Calculated properties

Task: estimate the r2SCAN+U result for RbInUBr₆ (P3̄1c, #163).
Answer: per-atom electron population of the occupied U(5f) states 2.8, centroid of the occupied U 5f PDOS (E_VBM = 0) -1.05 eV, per-atom electron population of the occupied Br(4p) states 5.3 and centroid of the occupied Br 4p PDOS (E_VBM = 0) -2.21 eV